Computed values

Calculations on tetragonal RbKMn2F6 (space group I-42m) with DFT-PBEsol (remark: not the ground state) yield a volume of the conventional unit cell (20 atoms) of 297.0 Å³.
Calculations on rhombohedral InGaO3 (space group R-3) with hybrid DFT (HSE06) yield a volume of the conventional unit cell (hexagonal axes, 30 atoms) of 332.7 Å³.
Calculations on 2H-WTe2 with optB88-vdW yield a volume of the conventional unit cell of 161.6 Å³ and a number of formula units Z of 2.
Calculations on cubic HgZn3S4 (space group P-43m) with DFT (r2SCAN) yield a volume of the conventional unit cell of 168.2 Å³ and a number of atoms in the cell of 8.
With DFT (r2SCAN), we obtain for orthorhombic CrAgAl2 (space group Pmm2) a volume of the conventional unit cell (80 atoms) of 1236 Å³.
With r2SCAN+U, we obtain for monoclinic NaV4O8 (space group Pm) a volume of the conventional unit cell of 136.1 Å³, a number of atoms in the cell of 13 and a volume per atom of 10.47 Å³.
Calculations on rhombohedral MgZn5 (space group R32) with DFT-PBEsol yield a volume of the conventional unit cell (hexagonal axes, 18 atoms) of 270.2 Å³.
Calculations on orthorhombic Sr3Au2Zn3 (space group Cmcm) with r2SCAN+rVV10 yield a volume of the conventional unit cell of 835.2 Å³, a number of formula units Z of 4 and a volume per atom of 26.10 Å³.
With DFT (r2SCAN), we obtain for SrOsB (space group P4/mmm) a volume of the conventional unit cell of 62.82 Å³ and a number of formula units Z of 1.
With vdW-DF, we obtain for monoclinic In3AlSbAs3 (space group Cm) a volume of the conventional unit cell of 502.2 Å³, a number of formula units Z of 2 and a volume per atom of 31.39 Å³.
Calculations on stannite Cu2CdSnSe4 (space group I-42m) with CHGNet 0.3.0 (machine-learned potential) yield a volume of the conventional unit cell (Z = 2) of 406.4 Å³ and a volume per atom of 25.40 Å³.
Calculations on tetragonal MoO3 (space group P4/ncc) with DFT (r2SCAN) yield a volume of the conventional unit cell of 218.2 Å³ and a number of atoms in the cell of 16.
Calculations on orthorhombic GaTaO4 (space group Cmc21) with DFT-PBE yield a volume of the conventional unit cell of 311.3 Å³ and a number of formula units Z of 4.
Calculations on Hg8S3SeTe4 (space group P3m1) with Stillinger-Weber (force field) yield a volume of the conventional unit cell of 471.2 Å³ and a number of atoms in the cell of 16.
Calculations on Tl4V2O7 (space group P-3m1) with DFT (r2SCAN) yield a volume of the conventional unit cell of 237.6 Å³ and a number of atoms in the cell of 13.
With DFT-PBE, we obtain for tetragonal CSi3 (space group P-4m2) a volume of the conventional unit cell of 60.39 Å³ and a number of atoms in the cell of 4.